DFT results

At the HSE06 hybrid DFT level, CuAgBa2 in R3m (-3% (11-20) biaxial strain) shows a frequency of the lowest Γ-point optical mode (negative values denote imaginary frequencies) of 45.75 1/cm.
According to DFT (PBEsol), Al6InP6As in R3m (in the GaAl6P6As lattice) has a frequency of the lowest Γ-point optical mode (negative values denote imaginary frequencies) of 39.62 1/cm.
According to DFT (PBEsol), RuW5N6 in P-6m2 has a frequency of the lowest Γ-point optical mode (negative values denote imaginary frequencies) of -181.4 1/cm.
According to DFT (PBEsol), Zn3Cd2S4Se in I-4m2 has a frequency of the lowest Γ-point optical mode (negative values denote imaginary frequencies) of 38.08 1/cm.
At the r2SCAN meta-GGA level, Zn2Cd2Be3Se7 in R3m shows a frequency of the lowest Γ-point optical mode (negative values denote imaginary frequencies) of 26.18 1/cm, a directionally averaged lattice thermal conductivity κL at 300 K of 6.929 W m⁻¹ K⁻¹, an in-plane (⊥ c) lattice thermal conductivity at 300 K of 8.049 W m⁻¹ K⁻¹, a c-axis phonon thermal conductivity κph at T = 300 K of 4.689 W m⁻¹ K⁻¹ and an average κL at 300 K (isotopically pure) of 7.266 W m⁻¹ K⁻¹.
According to r2SCAN meta-GGA, OsRbCsO2F4 in Cm (+1.5% (001) biaxial strain) has a frequency of the lowest Γ-point optical mode (negative values denote imaginary frequencies) of 53.55 1/cm, a mean high-frequency relative permittivity of 2.545 and a direction-averaged n(0) of 1.595.
At the DFT-LDA level, CsH2N in Cm shows a frequency of the lowest Γ-point optical mode (negative values denote imaginary frequencies) of 71.11 1/cm.
According to WC, Sn4Ag3 in R-3m has a frequency of the lowest Γ-point optical mode (negative values denote imaginary frequencies) of 42.29 1/cm.
At the PET-OMat-S (machine-learned potential) level, CdNi2Pt3 in P4/mmm shows a frequency of the lowest Γ-point optical mode (negative values denote imaginary frequencies) of 59.23 1/cm.
According to PET-MAD-S 1.6 (machine-learned potential), phi-In2Ag (-1% (001) biaxial strain) has a frequency of the lowest Γ-point optical mode (negative values denote imaginary frequencies) of 38.84 1/cm.
At the DFT (PBEsol) level, MgBaS2 in Pmmn shows a frequency of the lowest Γ-point optical mode (negative values denote imaginary frequencies) of 56.70 1/cm, a mean high-frequency relative permittivity of 5.191 and a direction-averaged n(0) of 2.278.
At the rVV10 level, Hf3Se2 in I4/mmm shows a frequency of the lowest Γ-point optical mode (negative values denote imaginary frequencies) of 70.06 1/cm.
At the GFN1-xTB (tight binding) level, SiC in P3m1 shows a frequency of the lowest Γ-point optical mode (negative values denote imaginary frequencies) of 145.1 1/cm.
At the DFT (PBEsol) level, Al2GaPt in Cmcm shows a frequency of the lowest Γ-point optical mode (negative values denote imaginary frequencies) of 71.60 1/cm, a total EPC strength λ of 0.402 and an electron MFP at 300 K of 9.352 nm.
At the vdW-DF-cx level, As2SSe2 in R-3m shows a frequency of the lowest Γ-point optical mode (negative values denote imaginary frequencies) of 64.38 1/cm.
At the r2SCAN meta-GGA level, SrCa2O3 in P-3m1 (at 6 GPa) shows a frequency of the lowest Γ-point optical mode (negative values denote imaginary frequencies) of 131.5 1/cm, a mean high-frequency relative permittivity of 3.566, a direction-averaged n(0) of 1.888 and a birefringence Δn (ne − no) of 0.001.
According to HSE06 hybrid DFT, ordered Nb0.5Ta0.5Mo2 in Cmmm (shear strain of +4.5% between the [100] and [001] directions) has a frequency of the lowest Γ-point optical mode (negative values denote imaginary frequencies) of 160.0 1/cm.
At the r2SCAN meta-GGA level, NbSi3C4 in R3m shows a frequency of the lowest Γ-point optical mode (negative values denote imaginary frequencies) of 56.64 1/cm.
According to PET-OMAD-S (machine-learned potential), ScY2GaN4 in Cm has a frequency of the lowest Γ-point optical mode (negative values denote imaginary frequencies) of 71.16 1/cm.
According to optB88-vdW, D022 NbAl3 in I4/mmm (-1.6% biaxial strain in the (110) plane) has a frequency of the lowest Γ-point optical mode (negative values denote imaginary frequencies) of 164.4 1/cm.
According to PET-MAD-S 1.6 (machine-learned potential), ordered Ir3Si0.5Ge0.5 in I-42m (+2.25% uniaxial strain parallel to [001]) has a frequency of the lowest Γ-point optical mode (negative values denote imaginary frequencies) of 44.21 1/cm.
At the DFT (PBEsol) level, GaCoOsTi in F-43m shows a frequency of the lowest Γ-point optical mode (negative values denote imaginary frequencies) of 212.5 1/cm.
At the PET-OMat-S (machine-learned potential) level, RuMnNbTi in P4mm shows a frequency of the lowest Γ-point optical mode (negative values denote imaginary frequencies) of 135.9 1/cm.
According to SevenNet-l3i5+D3(BJ) (machine-learned potential), SnNa2K2O4 in C2/m (in the K2Na2PbO4 lattice) has a frequency of the lowest Γ-point optical mode (negative values denote imaginary frequencies) of 101.4 1/cm.